First-principles data

Formula & Symmetry & Case & Theory & Remark & Result \\
\hline
RuPdAl2 & P4/mmm & - & r²SCAN & - & net magnetic moment μ 0.00 μ_B/atom \\
Sc3Hg4Cd & R-3m & - & r²SCAN & - & Re(ε) at 633 nm -2.0; dielectric loss factor ε″ at 633 nm wavelength 19 \\
La6FeNiIn2 & I4mm & - & r²SCAN & - & imaginary dielectric function ε2 (interband only) at 3 eV 10; imaginary dielectric function ε2 (interband only) at 5 eV 6.8 \\
Ga2GePo & I-42d & - & r²SCAN+rVV10 & - & volume-normalised absorption cross-section of a small spherical particle in water over 400–700 nm 9.0 μm²/μm³; volume-normalised absorption cross-section of a small spherical particle in water over 700–1350 nm 1.6 μm²/μm³ \\
Ga3Sb4BN8 & P3m1 & on the lattice of Ga3Al4BN8 & HSE06 & - & calculated VBM–CBM gap 0.00 eV \\
Cr2(CN2)3 & R-3c & - & r²SCAN & - & mean vibrational wavenumber of the Cr sublattice 288 cm-1; mean vibrational wavenumber of the C sublattice 867 cm-1; mean vibrational wavenumber of the N sublattice 626 cm-1 \\
Zn2PtO4 & P1 & - & HSE06 & - & calculated minimum direct band gap 2.73 eV; calculated energy gap including spin-orbit interaction 2.79 eV \\
ordered Hg0.25Zn0.75S0.25Te0.75(11-20) surface & P3m1 & 8.5 Å film & BEEF-vdW & doubtful: it includes the strain energy of another functional's geometry & surface energy 0.08 J/m2 \\
beta-zirconium oxide phosphate & - & CB electrons & r²SCAN+SOC & - & S at carrier concentration 1e+18 cm⁻³ and T = 300 K -703 μV/K; S at carrier concentration 1e+19 cm⁻³ and T = 300 K -504 μV/K; S at carrier concentration 1e+20 cm⁻³ and T = 300 K -306 μV/K; S at carrier concentration 1e+21 cm⁻³ and T = 300 K -112 μV/K \\
Mn6Co5Ga & Pmmm & double counting: fixed, bands: r2scan, kelvin: 600 & r²SCAN+DMFT at 600 K with a fixed double counting & - & magnetic-ion share of the DMFT DOS at the gap edge where that share is smaller (0 if gapless or if a wide band sets the gap) 0.00 %; mean persistent Mn moment (DMFT) 2.83 Bohr magnetons \\
Mg2Ni2RhO6 & C2/m & - & r²SCAN+U & - & Ni local moment 1.63 Bohr magnetons; Rh local moment -0.42 Bohr magnetons \\
Ba2Ta2O7 & C2/m & - & r²SCAN & - & elastic stiffness constant C11 85.1 GPa; elastic stiffness constant C12 40.5 GPa; elastic stiffness constant C13 49.4 GPa; elastic stiffness constant C22 67.1 GPa; elastic stiffness constant C23 49.8 GPa; elastic stiffness constant C33 67.8 GPa \\